First-principles data

According to r2SCAN+rVV10, Ca6 O1 P3 (Cmc2_1) has a formation energy relative to the convex hull of 115 meV per atom, a cohesive energy (E_coh) of 4.26 eV atom⁻¹, a density of states at the Fermi level of 0.30 per eV per atom, a band value of the electronic specific heat coefficient of 7.1 mJ/(mol K²) and a density ρ of 2.27 g/cc.
At the r2SCAN meta-GGA level, Pt1 Rh2 Sc4 Zn1 (R-3m) shows a formation energy relative to the convex hull of 29 meV per atom, a cohesive energy (E_coh) of 5.22 eV atom⁻¹, a density of states at the Fermi level of 0.46 per eV per atom, a band value of the electronic specific heat coefficient of 8.56 mJ/(mol K²), a density ρ of 7.77 g/cc and an energy of formation including the spin-orbit interaction of -0.948 eV atom⁻¹.